{"compound": "WMo3S4Te4", "space_group": "Pmm2", "system": "neutral Mo vacancy (next to 2 S), 24-atom cell", "method": "PBEsol+DMFT", "largest persistent d-electron local moment in the paramagnet [μ_B]": 0.147, "largest instantaneous d-shell moment m_inst [μ_B]": 1.782}
{"compound": "C3H13Cl2N3OPt", "space_group": "P-1, triclinic", "method": "r2SCAN+rVV10", "hole effective mass along [010] [m_e]": 0.40}
{"compound": "Sn5SrCl12", "space_group": "C2/m, monoclinic", "system": "Mössbauer hyperfine parameters of 119Sn", "method": "r2SCAN+rVV10", "average isomer shift relative to CaSnO3 or SnO2 [mm/s]": 4.40}
{"compound": "Th3CeBa4As8", "space_group": "R-3m, rhombohedral", "method": "r2SCAN+rVV10", "energy above the ground-state hull [meV/atom]": 7, "cohesive energy per atom [eV atom⁻¹]": 5.11, "volumetric mass density [g cm⁻³]": 6.56, "formation energy with SOC [eV atom⁻¹]": -1.565}
{"compound": "IrSrO3", "space_group": "P-1, triclinic", "method": "r2SCAN meta-GGA", "average Bader volume per Sr atom [Å³]": 15.6, "average Bader volume per Ir atom [Å³]": 12.2, "average Bader volume per O atom [Å³]": 11.8}
{"compound": "C3H7O8Yb", "space_group": "P-1", "method": "r2SCAN+rVV10", "Yb-site μ_spin magnitude (incl. SOC) [μ_B]": 0.87, "total ms (with SOC) [μB per formula unit]": 0.92}
{"compound": "Pt2B", "space_group": "Pnnm, orthorhombic", "method": "r2SCAN meta-GGA", "theoretical SOC-corrected band gap [eV]": 0.00}
{"compound": "Cd4SeS3", "space_group": "Pmn21", "system": "interstitial H", "method": "HSE06 hybrid DFT", "remark": "further charges may be stable", "(+/-) CTL above the VBM [eV]": 1.99, "(+/-) CTL below the CBM [eV]": 0.06}
{"compound": "AlMnY3S7", "space_group": "P63, hexagonal", "system": "calculated at 300 K", "method": "r2SCAN meta-GGA", "median mean free path Λ of thermal energy carriers [nm]": 36, "median speed of heat-carrying phonons [km/s]": 2.8, "median τ of heat-carrying phonons [ps]": 10}
{"compound": "ZnPt2", "space_group": "P63/mmc, hexagonal", "method": "r2SCAN meta-GGA", "electronic density of states near the Fermi level (within about 0.2 eV) [states/eV per atom]": 0.687}
{"compound": "FeSrN2", "space_group": "P-1, triclinic", "method": "r2SCAN meta-GGA", "electron effective mass m* [m_e]": 3.30}
{"compound": "Ti2Fr2O5", "space_group": "C2/m, monoclinic", "method": "r2SCAN+U", "formation enthalpy [eV atom⁻¹]": -2.83}
{"compound": "Ag0.75Cu2.25PSe4", "space_group": "Pmn21, orthorhombic", "system": "random substitutional alloy", "method": "HSE06 hybrid DFT", "theoretical band gap [eV]": 1.10}
{"compound": "Pt6Rh2Nb", "space_group": "C2/m, monoclinic", "method": "r2SCAN meta-GGA", "PDOS(EF) of niobium 4d orbitals per eV per atom of Nb": 0.32, "PDOS(EF) of rhodium 4d orbitals per eV per atom of Rh": 1.51, "PDOS(EF) of platinum 5d orbitals per eV per atom of Pt": 0.95}
{"compound": "Pt2P", "space_group": "Cmc21, orthorhombic", "method": "r2SCAN meta-GGA", "remark": "metallic, and in good metals electrons carry most of the heat", "Pugh ratio (K/G)": 3.24, "longitudinal wave speed cL [km/s]": 4.00, "transverse sound velocity [km/s]": 1.87, "average acoustic velocity [km/s]": 2.11, "characteristic Debye temperature Θ [K]": 252, "minimal lattice thermal conductivity (k_min) [W/m·K]": 0.70}
{"compound": "langasite-type Mn3Pb3P2TeO14", "system": "substitutional N on the P site (NP), 1 out of 4", "method": "r2SCAN+rVV10", "remark": "not the ground state", "total magnetic moment per cell [μ_B]": 30, "maximum atom-resolved spin moment [μ_B]": 4.229}